crystal  symmetry  system  theory  result  lab value
monoclinic Ca2Fe2Ge  C2, monoclinic  -  GGA-PBE  volume 20.6 Å³/atom  -
rhombohedral LiCrSSe  R3m, rhombohedral  (11-20) slab, 3.6 Å film  AM05  largest spin moment on one atom 2.612 μB  -
R-MnO2  -  -  r2SCAN+U  density 4.83 g/cm³; energy above competing phases -67 meV/atom  density 4.83 g/cm³ (ramsdellite, measured specific gravity)
V2O5  Cmcm  -  r2SCAN+rVV10, averaged at 300 K  mean hole mass 2.78 mₑ  -